| compound | symmetry | theory | remark | result |
|---|---|---|---|---|
| orthorhombic BaMgSe2 | Cmcm, No. 63 | r2SCAN | - | volume of the unit cell (Z = 4) 477.5 Å³; volume per atom 29.84 Å³ |
| Pt4Zn3Ga | I4/mmm | r2SCAN | - | unit cell volume 228.4 Å³; number of atoms in the cell 16 |
| RbLi2Sb | R3m | r2SCAN | - | unit cell volume (hexagonal axes, 12 atoms) 390.5 Å³ |
| cubic BeCd3S4 | P-43m, No. 215 | TPSSh | - | cell volume V 179.6 Å³; number of atoms in the cell 8; volume per atom 22.46 Å³ |
| orthorhombic selenium dioxide (SeO2) | Ama2, No. 40 | r²SCAN+rVV10 | - | cell volume 166.9 Å³; number of atoms in the cell 12; volume per atom 13.91 Å³ |
| orthorhombic K2SiAs2 | Ibam, No. 72 | PBEsol+D3(BJ) | - | volume of the unit cell 546.1 Å³; number of atoms in the cell 20; volume per atom 27.30 Å³ |
| triclinic CuHg2GaSe3S | P1, No. 1 | r2SCAN | - | unit cell volume 195.9 Å³; number of formula units Z 1; volume per atom 24.49 Å³ |
| hexagonal Ti8Ge3N6 | P-6m2, No. 187 | r2SCAN | - | unit-cell volume 195.8 Å³; number of atoms in the cell 17 |
| C15 NbCr2 | - | HISS+SOC | - | unit cell volume (Z = 8) 322.1 Å³ |
| cubic gallium (Ga) | Im-3m, No. 229 | r²SCAN-L | - | unit cell volume (2 atoms) 37.42 Å³ |
| nickel (Ni) | - | r2SCAN | - | volume of the unit cell 42.08 Å³; number of atoms in the cell 4; volume per atom 10.52 Å³ |
| monoclinic Y3Te2S | C2/m, No. 12 | r²SCAN+rVV10 | - | conventional cell volume 628.3 Å³; number of atoms in the cell 24 |
| tetragonal Sc3Co2Zn | P4/mmm, No. 123 | r²SCAN-L | not the ground state; doubtful | unit cell volume 96.73 Å³; number of formula units Z 1; volume per atom 16.12 Å³ |
| tetragonal potassium tetraiodoaurate (KAuI4) | I4/mcm, No. 140 | HSE06 | - | volume of the conventional unit cell (Z = 4) 1062 Å³ |
| corundum-type Co4Nb2O9 | - | r²SCAN+rVV10 | - | unit cell volume 319.5 Å³; number of atoms in the cell 30 |
| alpha-PbAlO(BO3) | - | rev-vdW-DF2 | - | cell volume V 325.4 Å³; number of formula units Z 4 |